crystal & space group & case & method & remark & result \\
\hline
LiC$_3$O$_3$N$_3$H$_3$Cl & No. 160 & - & r2SCAN+rVV10 & - & elastic constant (C11) 90.4 GPa; elastic constant (C12) 60.6 GPa; elastic constant (C13) 7.0 GPa; elastic constant (C33) 31.2 GPa; elastic constant (C44) 0.0 GPa; elastic constant (C14) -2.0 GPa \\
monoclinic InGa$_3$N$_4$ (010) [wurtzite (11-20)]/orthorhombic AlGaN$_2$ (100) [wurtzite (11-20)] & - & - & r2SCAN+rVV10 with HSE06 band edges & - & valence offset (film less substrate) 0.691 eV; conduction offset (film less substrate) -1.51 eV \\
CdCuRb$_2$F$_6$ & No. 123 & - & HSE06 hybrid DFT & - & computed least direct gap 3.89 eV \\
NiMn$_3$P$_2$ & No. 189 & - & r2SCAN meta-GGA & - & formation energy -0.6 eV per atom \\
Rb$_5$Np$_2$O$_{12}$ & No. 12 & - & r2SCAN meta-GGA & - & formation energy -2.0 eV per atom \\
copper(II) fluorosulfate & No. 2 & - & r2SCAN+U+rVV10 & - & magnetisation 0.083 T \\
CaAg$_2$Cl$_4$ & No. 12 & in the Ag$_2$CaBr$_4$ lattice & r2SCAN meta-GGA & - & mean distance to the nearest neighbour 2.628 Å; mean distance from the Cl site to its first shell of neighbours 2.776 Å \\
Cd$_7$MgO$_8$ & No. 156 & - & HSE06 hybrid DFT & - & density 6.22 g/cm³; energy above competing phases 33 meV/atom \\
GaTa$_2$Si & No. 160 & - & PET-OMAD-S (machine-learned potential) & doubtful: it relaxed to a cell whose proportions differ from the given one's by over 8% & lowest optical phonon at the zone centre (negative if imaginary) 149.9 cm⁻¹ \\
La2Mo2O9 & P1 & - & r2SCAN shifted to the HSE06 gap & - & refractive index at long wavelengths 2.14; electronic permittivity 4.57; refractive index at 589 nm 2.20; birefringence at long wavelengths 0.097; birefringence at 589 nm 0.113; Abbe number 25 \\
Ag$_2$CaS$_2$ & No. 164 & (10$\bar{1}$1) face, 9.5 Å thick & WC & - & surface electron affinity 3.7 eV \\
Fe$_5$Ta$_4$Sc & No. 123 & (110) face, 6.4 Å thick & HISS & doubtful & work function 4.5 eV \\
GaCo$_3$Sc$_4$ & No. 123 & - & r2SCAN meta-GGA & - & log moment slope with log volume 1.68; hydrostatic bulk modulus 94.9 GPa \\
Cr$_2$Dy$_2$C$_3$ & No. 12 & - & r2SCAN meta-GGA & - & net moment without 4f moments 0.00 μB per formula unit \\
Ta$_2$AcRb$_2$O$_7$ & No. 139 & - & r2SCAN meta-GGA & - & states at Fermi level with spin-orbit coupling 0.09 per eV per atom \\
(CH$_4$)$_{12}$(CSe$_2$) & No. 5 & - & HSE06 hybrid DFT & - & computed least direct gap 4.15 eV \\
Sr2ScTiO6 & C2/m & - & HSE06 hybrid DFT & - & sizes of the largest moments within atomic spheres (O) 0.18 μB \\
InGaSb2 & I-42d & electrons & HSE06+SOC & - & Seebeck coefficient at 600 K (doping 1e+18 per cm³) -175 μV/K; Seebeck coefficient at 600 K (doping 1e+19 per cm³) -123 μV/K \\
La3YS6 & R-3 & - & r2SCAN+rVV10 shifted to the HSE06 gap & - & refractive index at 589 nm (across c) 2.43; refractive index at 589 nm (along c) 2.39 \\
KHg2AlS4 & I222 & at 1 GPa & r2SCAN meta-GGA & - & volume 25 Å³ per atom \\
MnSrRb$_2$Br$_6$ & No. 225 & - & r2SCAN+U+rVV10 & - & field gradient Vzz (Rb) 0.00 ×10²¹ V/m²; field gradient Vzz (Sr) 0.007 ×10²¹ V/m²; field gradient's asymmetry (Sr) 0.00; quadrupole coupling size (Sr) 0.053 MHz; highest NQR line (Sr) 0.009 MHz; field gradient Vzz (Mn) 0.00 ×10²¹ V/m² \\
P2/c MgWO4(11-1) on I-42d AgInTe2(001) & - & - & r2SCAN+rVV10 with HSE06 band edges & - & valence offset (film less substrate) -2.87 eV; conduction offset (film less substrate) 1.15 eV \\
lanthanum disilicate & No. 1 & - & r2SCAN meta-GGA & signs depend on the cell's orientation & electrons' part of the Pockels coefficient (r11) 0.18 pm/V; electrons' part of the Pockels coefficient (r21) -0.23 pm/V; electrons' part of the Pockels coefficient (r22) -0.26 pm/V; electrons' part of the Pockels coefficient (r33) 0.12 pm/V; electrons' part of the Pockels coefficient (r51) -0.15 pm/V; electrons' part of the Pockels coefficient (r62) -0.23 pm/V \\
Ti$_3$N$_2$ & No. 167 & in the Zr$_3$N$_2$ lattice & HSE06 hybrid DFT & - & computed band gap 0.0 eV \\